Simulation summary

crystal	space group	system	theory	remark	result	expt.
tetragonal FrLiCdS2	I-4m2	-	r²SCAN+rVV10	-	nearest neighbours (Cd–S) 2.54 Å; nearest neighbours (Li–S) 2.54 Å; nearest neighbours (Fr–S) 3.72 Å	-
tetragonal La3Al2	P4/mbm	-	r2SCAN	-	nearest neighbours (Al–Al) 2.63 Å; nearest neighbours (La–Al) 3.27 Å	-
tetragonal Pd5Au2In	I4/mmm	-	r2SCAN	-	calculated band gap 0.00 eV	-
triclinic C20H11F2NO2	P-1	-	HSE06	-	calculated least direct gap 2.78 eV; calculated band gap with spin-orbit coupling 2.78 eV	-
tetragonal Mn2P	P4/nmm	-	LDA	not the ground state	density of states within about 0.2 eV of the Fermi level 0.995 states/eV per atom; spin polarisation near the Fermi level -3.91 %; largest spin moment on one atom 2.585 μB	Mn2P (hexagonal, P-62m): ordered moment = 1.68 μB (for Mn, 4.2 K, Mn II site)
CoNbTe2	P3m1	-	r²SCAN+rVV10	-	electron mass (in the ab plane) 0.96 m_e; electron mass (along c) 1.8 m_e	-
orthorhombic Ba2P2S5	Pca21	-	r²SCAN+rVV10	-	bulk modulus 31 GPa	-
orthorhombic Y4PS3	Cmmm	-	r2SCAN	-	bulk modulus 94 GPa	-
orthorhombic Co5CuAg6	Cmmm	-	PBEsol+DMFT	-	largest lasting moment of a d shell in the paramagnet 1.704 μB; largest instantaneous moment of a d shell 1.881 μB	-
YPt4CuGa2	R-3m	-	r2SCAN	-	interband ε2 (3 eV) 11; interband ε2 (5 eV) 6.5	-
hexagonal Ti6BAs2	P-62m	-	r2SCAN	doubtful	resistivity from phonons at 300 K (in the basal plane) 109.2 μΩ cm; resistivity from phonons at 300 K (along c) 18.57 μΩ cm; electron-phonon coupling constant λ 0.160; electrons' mean free path at 300 K 8.403 nm	-
orthorhombic CsPtNpS3	Cmcm	-	r²SCAN+rVV10	-	magnetisation 0.20 T; spin polarisation at Fermi level 40 %	-
monoclinic Cu3Y2AlO6	C2/m	-	HSE06	-	volume 13.4 Å³ per atom	-
HfZrSi2	Pmc21	-	r2SCAN	-	quadrupole coupling size (Zr) 7.32 MHz; highest NQR line (Zr) 2.20 MHz	-
trigonal TiTeSe	P3m1	-	PBEsol with the coupling to phonons	-	Sommerfeld coefficient γ 4.57 mJ/(mol K²)	-
tetragonal Ga2SbTe4	I4/m	-	HSE06	-	density of states within about 0.4 eV of the Fermi level 0.456 states/eV per atom	-
CH3Cl3Te	P21/c	-	r²SCAN+rVV10	-	elastic constant (C44) 6.6 GPa; elastic constant (C55) 5.2 GPa; elastic constant (C66) 4.5 GPa; elastic constant (C15) -0.2 GPa; elastic constant (C25) 0.5 GPa; elastic constant (C35) -1.5 GPa	-
orthorhombic La3GaSe6	Cmc21	-	r²SCAN+rVV10	-	electrons per atom (filled shells, La 5d) 1.7; electrons per atom (filled shells, La 4f) 0.2; band centre from the valence band top (filled shells, La 4f) -1.06 eV; electrons per atom (filled shells, Ga 4s) 1.0; band centre from the valence band top (filled shells, Ga 4s) -6.91 eV; electrons per atom (filled shells, Ga 4p) 1.7	-
CuAu-ordered GaAlN2	P-4m2	-	r2SCAN	-	electrons per atom (filled shells, N 2p) 4.4; band centre from the valence band top (filled shells, N 2p) -2.49 eV	-
cubic HfRhBi	F-43m	temperature: 300 K	r2SCAN	-	frequency below which heat is carried (50%) 57 cm-1; frequency below which heat is carried (90%) 123 cm-1	-
hexagonal NaH	P63/mmc	-	r2SCAN	-	lattice constant a 3.318 Å; lattice constant c 5.856 Å; density 1.427 g/cm³; mean distance to the nearest neighbour 2.411 Å; mean distance from Na to its 6 nearest neighbours 2.411 Å	NaH (rock-salt, Fm-3m): density = 1.4 g/cm³
cubic BaPtGe	P213	-	r2SCAN	-	wavelength (dip in reflectance) 640 nm; reflectance (dip in reflectance) 41 %	-
MgCu2SnSe3Te	Cm	-	r2SCAN	doubtful: the gap is so narrow that the bands may be inverted	hole mass (harmonic mean over directions) 0.178 m_e	-
Cs2RbKV2O7	C2/m	-	r2SCAN	-	field gradient Vzz (V) 4.10 ×10²¹ V/m²; field gradient's asymmetry (V) 0.27; quadrupole coupling size (V) 5.15 MHz; highest NQR line (V) 1.10 MHz	-
triclinic C19H13N3	P-1	-	r²SCAN+rVV10	-	energy above hull 326 meV/atom; cohesive energy 5.30 eV/atom; density 1.34 g/cm³	-
Ag2CO3	P21/m	-	r2SCAN	-	mean distance from C to its 3 nearest neighbours 1.293 Å	-
tetragonal TiNi4Pt5	P4/mmm	-	PBEsol	-	density of states within about 0.2 eV of the Fermi level 1.399 states/eV per atom; spin polarisation near the Fermi level -31.10 %; largest spin moment on one atom 0.653 μB	-
α-P4S4	C2/c	-	r²SCAN+rVV10	-	nearest neighbours (P–S) 2.11 Å	-
film of tetragonal Ba3In2O6(001) on cubic CaSe(100), lattice match 2	-	-	r²SCAN+rVV10 with HSE06 band edges	-	valence offset (film less substrate) -1.51 eV; conduction offset (film less substrate) -2.24 eV	-
P-4m2 CdZnTe2(100) [zincblende (110)] on F-43m BN(110)	-	-	r²SCAN+rVV10 with HSE06 band edges	-	valence offset (film less substrate) 2.47 eV; conduction offset (film less substrate) -1.80 eV	-
Zr5TiZn6	Cmmm	-	PBEsol	-	lowest optical phonon at the zone centre (negative if imaginary) 41.66 cm⁻¹	-
rhombohedral HgIn4As4Se	R3m	-	r²SCAN+rVV10	-	states at the Fermi level per eV per atom of its element (Hg 5d) 0.00; states at the Fermi level per eV per atom of its element (In 5s) 0.00; states at the Fermi level per eV per atom of its element (In 5p) 0.00; states at the Fermi level per eV per atom of its element (As 4s) 0.00; states at the Fermi level per eV per atom of its element (As 4p) 0.002; states at the Fermi level per eV per atom of its element (Se 4p) 0.002	-